monoclinic C₉H₁₄O₆ [P2₁]
functional: hybrid DFT (HSE06)
theoretical band gap: 6.0 eV

tetragonal Cs₃ZnH₅ [I4/mcm], lithium at the zinc position (Li_Zn), in equilibrium with the host's decomposition products
functional: r²SCAN with HSE06 band edges
remark: further charges may be stable
formation energy with Fermi level in mid gap: 1.02 eV

orthorhombic HfNbN₂ [Pbcm]
functional: DFT (r2SCAN)
field gradient Vzz (Hf): 2.11 ×10²¹ V/m²
field gradient's asymmetry (Hf): 0.29
quadrupole coupling size (Hf): 172 MHz
highest NQR line (Hf): 36.6 MHz
field gradient Vzz (Nb): -1.19 ×10²¹ V/m²
field gradient's asymmetry (Nb): 0.01

orthorhombic Sc₆Ni₅Ag [Cmmm]
functional: DFT (r2SCAN)
states at the Fermi level: 0.68 per eV per atom